Simulation summary

Na6HgF12 (sodium mercury fluoride) in R-3, no. 148; r2SCAN; E_above_hull: 51 meV atom⁻¹; atomization energy per atom: 3.03 eV per atom; D(E_F): 0.50 per eV per atom; unrenormalized Sommerfeld coefficient γ_0: 22.2 mJ/(mol K²); crystallographic density D_x: 3.57 g/cm³; spin-orbit-corrected formation energy per atom: -2.118 eV per atom
Sb29Ge28Si6S37 glass; r2SCAN+rVV10 (remark: a learned potential made the glass); phonon entropy S_ph (T = 300 K): 4.29 k_B per atom; ZPVE: 34.4 meV atom⁻¹
La2Zn3Si6 in Cmcm; r2SCAN; E_above_hull: 46 meV atom⁻¹; atomization energy per atom: 4.06 eV per atom; D(E_F): 0.24 per eV per atom; unrenormalized Sommerfeld coefficient γ_0: 6.3 mJ/(mol K²); crystallographic density D_x: 5.03 g/cm³
RhSb in Pnma; r2SCAN; vibrational entropy at 50 K: 7.4 J/(mol K); vibrational entropy at 100 K: 25.6 J/(mol K); vibrational entropy at 200 K: 54.2 J/(mol K); vibrational entropy at 298 K: 73.0 J/(mol K); vibrational entropy at 600 K: 107.0 J/(mol K); vibrational entropy at 1000 K: 132.4 J/(mol K)
CaScSe2 (calcium scandium selenide) in P4/mmm, no. 123; r2SCAN; standard entropy at 298.15 K: 136.60 J/(mol K)
Ca-Ir-In compound CaIr2In7 in I4/mmm, no. 139; r2SCAN; E_above_hull: 33 meV atom⁻¹; atomization energy per atom: 3.67 eV per atom; D(E_F): 0.54 per eV per atom; unrenormalized Sommerfeld coefficient γ_0: 12.6 mJ/(mol K²); crystallographic density D_x: 8.95 g/cm³; spin-orbit-corrected formation energy per atom: -0.352 eV per atom
half-Heusler TiCoSb in F-43m; r2SCAN; C_V at 50 K: 12.0 J/(mol K); C_V at 100 K: 37.5 J/(mol K); C_V at 200 K: 61.2 J/(mol K); C_V at 298 K: 68.1 J/(mol K); C_V at 600 K: 73.2 J/(mol K); C_V at 1000 K: 74.1 J/(mol K)
Cu2ZnSnS4 (copper zinc tin sulphide) in I-4, no. 82; r2SCAN; vibrational entropy at 50 K: 30.4 J/(mol K); vibrational entropy at 100 K: 87.2 J/(mol K); vibrational entropy at 200 K: 184.0 J/(mol K); vibrational entropy at 298 K: 253.6 J/(mol K); vibrational entropy at 600 K: 386.4 J/(mol K); vibrational entropy at 1000 K: 486.4 J/(mol K)
Co2Ni8Pt in C2/m; r2SCAN; E_above_hull: 14 meV atom⁻¹; atomization energy per atom: 4.79 eV per atom; D(E_F): 0.99 per eV per atom; unrenormalized Sommerfeld coefficient γ_0: 25.6 mJ/(mol K²); crystallographic density D_x: 10.7 g/cm³; spin-orbit-corrected formation energy per atom: -0.029 eV per atom
Mg-Co-Ga compound MgCoGa in Imma, no. 74; r2SCAN; E_above_hull: 0.0 meV atom⁻¹; atomization energy per atom: 3.29 eV per atom; D(E_F): 0.38 per eV per atom; unrenormalized Sommerfeld coefficient γ_0: 2.67 mJ/(mol K²); crystallographic density D_x: 5.79 g/cm³
Ni4SiB in P21/m; r2SCAN, harmonic; r2SCAN first phonon gap ω_top/ω_bottom (no gap = 1): 1.12; phonon zero-point energy computed with the r2SCAN functional: 50.5 meV atom⁻¹; DFT (r2SCAN) vibrational entropy at T = 298 K: 139.8 J/(mol K); harmonic ρc_v(298 K) from r2SCAN: 3.59 MJ/(m³·K)
LaCo2SnN (lanthanum cobalt tin nitride) in Cmcm, no. 63; r2SCAN; E_above_hull: 105 meV atom⁻¹; atomization energy per atom: 4.79 eV per atom; D(E_F): 0.40 per eV per atom; unrenormalized Sommerfeld coefficient γ_0: 4.65 mJ/(mol K²); crystallographic density D_x: 7.82 g/cm³; spin-orbit-corrected formation energy per atom: -0.509 eV per atom
Ba8Y4Cu12O27 (barium yttrium copper oxide) in C2/m, no. 12; r2SCAN; E_above_hull: 9 meV atom⁻¹; atomization energy per atom: 5.14 eV per atom; D(E_F): 0.14 per eV per atom; unrenormalized Sommerfeld coefficient γ_0: 16.8 mJ/(mol K²); crystallographic density D_x: 6.33 g/cm³
TiVN2 (titanium vanadium nitride) in R-3m, no. 166, +2.4% uniaxial strain along [11-20], other dimensions held; PBEsol+DMFT; electronic specific heat coefficient: 10.132 mJ/(mol K²)
Mn-Fe-Co compound MnFe2Co in P-6m2, no. 187; PBEsol+DMFT; electronic specific heat coefficient: 21.944 mJ/(mol K²)
Y6Ir2O (yttrium iridium oxide) in P21/c, no. 14; r2SCAN; E_above_hull: 28 meV atom⁻¹; atomization energy per atom: 5.87 eV per atom; D(E_F): 0.76 per eV per atom; unrenormalized Sommerfeld coefficient γ_0: 16.11 mJ/(mol K²); crystallographic density D_x: 7.31 g/cm³; spin-orbit-corrected formation energy per atom: -1.218 eV per atom
Ca3LaV4O12 (calcium lanthanum vanadium oxide) in Pm, no. 6; r2SCAN+U; E_above_hull: 0.0 meV atom⁻¹; D(E_F): 0.08 per eV per atom; unrenormalized Sommerfeld coefficient γ_0: 3.8 mJ/(mol K²); crystallographic density D_x: 4.90 g/cm³
amorphous Sb27Ge22Sn15Te36; r2SCAN+rVV10 (remark: a learned potential made the glass); phonon entropy S_ph (T = 300 K): 5.70 k_B per atom; ZPVE: 19.3 meV atom⁻¹
BaAu2ZnIn in I-4m2; r2SCAN; E_above_hull: 32 meV atom⁻¹; atomization energy per atom: 3.13 eV per atom; D(E_F): 0.51 per eV per atom; unrenormalized Sommerfeld coefficient γ_0: 6.00 mJ/(mol K²); crystallographic density D_x: 9.57 g/cm³; spin-orbit-corrected formation energy per atom: -0.590 eV per atom
Ca3Au2Al3 in Pnma; r2SCAN; E_above_hull: 71 meV atom⁻¹; atomization energy per atom: 3.55 eV per atom; D(E_F): 0.58 per eV per atom; unrenormalized Sommerfeld coefficient γ_0: 10.96 mJ/(mol K²); crystallographic density D_x: 5.29 g/cm³; spin-orbit-corrected formation energy per atom: -0.594 eV per atom
1T-chromium ditelluride (CrTe2) in P-3m1, no. 164; r2SCAN+rVV10; E_above_hull: 18 meV atom⁻¹; atomization energy per atom: 3.28 eV per atom; D(E_F): 0.43 per eV per atom; unrenormalized Sommerfeld coefficient γ_0: 3.03 mJ/(mol K²); crystallographic density D_x: 6.54 g/cm³; spin-orbit-corrected formation energy per atom: -0.367 eV per atom
V-Rh-Cu compound V6RhCu in Pm-3, no. 200; r2SCAN; E_above_hull: 34 meV atom⁻¹; atomization energy per atom: 4.84 eV per atom; D(E_F): 0.87 per eV per atom; unrenormalized Sommerfeld coefficient γ_0: 16.40 mJ/(mol K²); crystallographic density D_x: 7.50 g/cm³
AgBO2 (silver metaborate) in Cc, no. 9; r2SCAN; vibrational entropy at 50 K: 17.6 J/(mol K); vibrational entropy at 100 K: 38.0 J/(mol K); vibrational entropy at 200 K: 68.8 J/(mol K); vibrational entropy at 298 K: 92.0 J/(mol K); vibrational entropy at 600 K: 144.0 J/(mol K); vibrational entropy at 1000 K: 189.2 J/(mol K)
BaVTe3 in Cmc21; r2SCAN+rVV10; E_above_hull: 125 meV atom⁻¹; atomization energy per atom: 3.98 eV per atom; D(E_F): 0.30 per eV per atom; unrenormalized Sommerfeld coefficient γ_0: 3.60 mJ/(mol K²); crystallographic density D_x: 6.14 g/cm³; spin-orbit-corrected formation energy per atom: -1.050 eV per atom
HoGaO3 in Pnma; r2SCAN; vibrational entropy at 50 K: 6.5 J/(mol K); vibrational entropy at 100 K: 24.0 J/(mol K); vibrational entropy at 200 K: 64.0 J/(mol K); vibrational entropy at 298 K: 99.0 J/(mol K); vibrational entropy at 600 K: 175.0 J/(mol K); vibrational entropy at 1000 K: 236.0 J/(mol K)
Pu2Pt3Si5 in Ibam; r2SCAN; E_above_hull: 0.0 meV atom⁻¹; atomization energy per atom: 5.62 eV per atom; D(E_F): 0.49 per eV per atom; unrenormalized Sommerfeld coefficient γ_0: 11.5 mJ/(mol K²); crystallographic density D_x: 11.65 g/cm³; spin-orbit-corrected formation energy per atom: -0.918 eV per atom
InWN3 (indium tungsten nitride) in C2/m, no. 12; PET-MAD, harmonic, on a structure that the potential relaxed and DFT didn't; upper edge divided by lower edge of the lowest-frequency gap in the phonon spectrum computed with a machine-learning force field (1 without a gap): 1.13; E_ZP (ML potential): 69.8 meV atom⁻¹; MLIP vibrational entropy S_vib at 298 K: 105.0 J/(mol K)
MgP2 in P43212; r2SCAN; C_V at 50 K: 11.7 J/(mol K); C_V at 100 K: 29.7 J/(mol K); C_V at 200 K: 53.7 J/(mol K); C_V at 298 K: 63.6 J/(mol K); C_V at 600 K: 71.7 J/(mol K); C_V at 1000 K: 73.8 J/(mol K)
Fe-Pd-Pt compound FePd2Pt8 in C2/m, no. 12; r2SCAN; E_above_hull: 6 meV atom⁻¹; atomization energy per atom: 5.44 eV per atom; D(E_F): 1.00 per eV per atom; unrenormalized Sommerfeld coefficient γ_0: 25.9 mJ/(mol K²); crystallographic density D_x: 18.41 g/cm³; spin-orbit-corrected formation energy per atom: -0.131 eV per atom
CaMgPd2Si2 (calcium magnesium palladium silicide) in P-3m1, no. 164, -0.5% uniaxial strain along [11-20]; PBEsol+DMFT; electronic specific heat coefficient: 5.832 mJ/(mol K²)
HfTiCN in R3m, no. 160; PBEsol+DMFT; electronic specific heat coefficient: 3.152 mJ/(mol K²)
TiNbO4 (titanium niobium oxide) in C2/m, no. 12; r2SCAN+U; C_V at 50 K: 12.0 J/(mol K); C_V at 100 K: 42.0 J/(mol K); C_V at 200 K: 88.8 J/(mol K); C_V at 298 K: 112.8 J/(mol K); C_V at 600 K: 138.0 J/(mol K); C_V at 1000 K: 145.2 J/(mol K)